r2SCAN meta-GGA run on ScCu2 (I4/mmm) finished: unscreened plasma energy of free electrons = 4.69 eV, least unscreened plasma energy over polarisations = 4.11 eV, lowest plasmon = 12.90 eV, sunlight absorbed by an opaque piece = 49 %, daylight through a 10 nm film = 29 %, width of hyperbolic range = 0.00 eV
r2SCAN meta-GGA run on La2Au6Al3 (R-3c) finished: unscreened plasma energy of free electrons = 2.50 eV, least unscreened plasma energy over polarisations = 2.32 eV, lowest plasmon = 11.90 eV, plasmonic quality −ε1/ε2 at 633 nm = 0.16, sunlight absorbed by an opaque piece = 40 %, daylight through a 10 nm film = 28 %
r2SCAN meta-GGA run on Ca2MgIn6 (P-3m1) finished: unscreened plasma energy of free electrons = 4.98 eV, least unscreened plasma energy over polarisations = 3.69 eV, lowest plasmon = 11.16 eV, plasmonic quality −ε1/ε2 at 633 nm = 0.51, sunlight absorbed by an opaque piece = 28 %, daylight through a 10 nm film = 20 %
r2SCAN meta-GGA run on Rh6In5Al (Cmmm) finished: unscreened plasma energy of free electrons = 4.75 eV, least unscreened plasma energy over polarisations = 4.67 eV, lowest plasmon = 16.47 eV, sunlight absorbed by an opaque piece = 47 %, daylight through a 10 nm film = 31 %, width of hyperbolic range = 0.00 eV
r2SCAN meta-GGA run on Fe3Al (Fm-3m) finished: unscreened plasma energy of free electrons = 6.50 eV, plasmonic quality −ε1/ε2 at 633 nm = 0.14, sunlight absorbed by an opaque piece = 38 %, daylight through a 10 nm film = 25 %, mean interband ε2 from 800 to 2500 nm = 14
r2SCAN meta-GGA run on AgIn (P-6m2) finished: unscreened plasma energy of free electrons = 7.69 eV, least unscreened plasma energy over polarisations = 7.45 eV, lowest plasmon = 10.73 eV, plasmonic quality −ε1/ε2 at 633 nm = 1.3, sunlight absorbed by an opaque piece = 19 %, daylight through a 10 nm film = 19 %
r2SCAN meta-GGA run on ZrNb3Ga2C2 (P3m1) finished: unscreened plasma energy of free electrons = 3.55 eV, least unscreened plasma energy over polarisations = 2.84 eV, lowest plasmon = 18.63 eV, sunlight absorbed by an opaque piece = 47 %, daylight through a 10 nm film = 23 %, width of hyperbolic range = 0.00 eV
r2SCAN meta-GGA run on Th2CoNi (P21/m) finished: unscreened plasma energy of free electrons = 4.82 eV, least unscreened plasma energy over polarisations = 3.92 eV, lowest plasmon = 13.83 eV, plasmonic quality −ε1/ε2 at 633 nm = 0.09, sunlight absorbed by an opaque piece = 37 %, daylight through a 10 nm film = 16 %
r2SCAN meta-GGA run on MgGa6 (P4/mmm) finished: unscreened plasma energy of free electrons = 8.91 eV, lowest plasmon = 13.68 eV, plasmonic quality −ε1/ε2 at 633 nm = 1.2, sunlight absorbed by an opaque piece = 16 %, daylight through a 10 nm film = 8 %, width of hyperbolic range = 0.00 eV
r2SCAN+rVV10 run on TlAgI3 (P21/m) finished: unscreened plasma energy of free electrons = 1.85 eV, least unscreened plasma energy over polarisations = 0.70 eV, lowest plasmon = 13.78 eV, sunlight absorbed by an opaque piece = 72 %, daylight through a 10 nm film = 91 %, width of hyperbolic range = 0.48 eV
r2SCAN meta-GGA run on DyCoSi2 (Cmcm) finished: unscreened plasma energy of free electrons = 4.73 eV, least unscreened plasma energy over polarisations = 2.77 eV, lowest plasmon = 17.48 eV, sunlight absorbed by an opaque piece = 47 %, daylight through a 10 nm film = 37 %, width of hyperbolic range = 0.00 eV
r2SCAN meta-GGA run on Y2RuRh (P4/mmm) finished: unscreened plasma energy of free electrons = 5.76 eV, least unscreened plasma energy over polarisations = 5.65 eV, lowest plasmon = 11.46 eV, plasmonic quality −ε1/ε2 at 633 nm = 0.17, sunlight absorbed by an opaque piece = 41 %, daylight through a 10 nm film = 38 %
r2SCAN meta-GGA run on Sr2Pd4CuGe3 (P-4m2) finished: unscreened plasma energy of free electrons = 4.79 eV, least unscreened plasma energy over polarisations = 3.60 eV, lowest plasmon = 12.73 eV, plasmonic quality −ε1/ε2 at 633 nm = 0.81, sunlight absorbed by an opaque piece = 35 %, daylight through a 10 nm film = 43 %
r2SCAN meta-GGA run on Sr2NiGe2 (C2/m) finished: unscreened plasma energy of free electrons = 3.14 eV, least unscreened plasma energy over polarisations = 1.82 eV, lowest plasmon = 12.58 eV, sunlight absorbed by an opaque piece = 53 %, daylight through a 10 nm film = 39 %, width of hyperbolic range = 0.00 eV
r2SCAN meta-GGA run on HfTaNb2 (Fm-3m) finished: unscreened plasma energy of free electrons = 7.71 eV, lowest plasmon = 13.20 eV, plasmonic quality −ε1/ε2 at 633 nm = 1.1, sunlight absorbed by an opaque piece = 30 %, daylight through a 10 nm film = 47 %, mean interband ε2 from 800 to 2500 nm = 22
r2SCAN meta-GGA run on MgScTa2N4 (P2/m) finished: unscreened plasma energy of free electrons = 5.84 eV, least unscreened plasma energy over polarisations = 4.02 eV, lowest plasmon = 16.01 eV, plasmonic quality −ε1/ε2 at 633 nm = 0.46, sunlight absorbed by an opaque piece = 38 %, daylight through a 10 nm film = 63 %
r2SCAN meta-GGA run on Ba2Pd5Ag5 (Pmmm) finished: unscreened plasma energy of free electrons = 3.90 eV, least unscreened plasma energy over polarisations = 3.35 eV, lowest plasmon = 6.90 eV, plasmonic quality −ε1/ε2 at 633 nm = 0.02, sunlight absorbed by an opaque piece = 47 %, daylight through a 10 nm film = 25 %
r2SCAN meta-GGA run on Ca2Pd (Pnma) finished: unscreened plasma energy of free electrons = 3.09 eV, lowest plasmon = 9.15 eV, plasmonic quality −ε1/ε2 at 633 nm = 1.1, sunlight absorbed by an opaque piece = 38 %, daylight through a 10 nm film = 48 %, width of hyperbolic range = 0.00 eV
r2SCAN meta-GGA run on Sc2TaNbGe2 (P-4m2) finished: unscreened plasma energy of free electrons = 3.44 eV, least unscreened plasma energy over polarisations = 2.52 eV, lowest plasmon = 17.53 eV, sunlight absorbed by an opaque piece = 48 %, daylight through a 10 nm film = 23 %, width of hyperbolic range = 0.00 eV
r2SCAN meta-GGA run on MgTa4Pt5 (P4/mmm) finished: unscreened plasma energy of free electrons = 5.34 eV, least unscreened plasma energy over polarisations = 3.48 eV, lowest plasmon = 14.68 eV, plasmonic quality −ε1/ε2 at 633 nm = 0.25, sunlight absorbed by an opaque piece = 36 %, daylight through a 10 nm film = 19 %
r2SCAN meta-GGA run on Ca2Pd2Pt6P (Amm2) finished: unscreened plasma energy of free electrons = 3.53 eV, least unscreened plasma energy over polarisations = 2.27 eV, plasmonic quality −ε1/ε2 at 633 nm = 0.37, sunlight absorbed by an opaque piece = 37 %, daylight through a 10 nm film = 23 %, width of hyperbolic range = 0.00 eV
r2SCAN meta-GGA run on RbBi2F8 (C2/m) finished: unscreened plasma energy of free electrons = 1.69 eV, least unscreened plasma energy over polarisations = 0.99 eV, lowest plasmon = 1.37 eV, interband onset = 3.85 eV, width of clear window above plasmon = 2.48 eV, sunlight absorbed by an opaque piece = 83 %
r2SCAN meta-GGA run on TaRhB3 (Cmcm) finished: unscreened plasma energy of free electrons = 4.47 eV, least unscreened plasma energy over polarisations = 3.72 eV, lowest plasmon = 23.02 eV, sunlight absorbed by an opaque piece = 42 %, daylight through a 10 nm film = 18 %, width of hyperbolic range = 0.00 eV
r2SCAN meta-GGA run on MgZr2Pd3 (P-3m1) finished: unscreened plasma energy of free electrons = 3.73 eV, least unscreened plasma energy over polarisations = 3.65 eV, lowest plasmon = 12.13 eV, plasmonic quality −ε1/ε2 at 633 nm = 0.28, sunlight absorbed by an opaque piece = 39 %, daylight through a 10 nm film = 40 %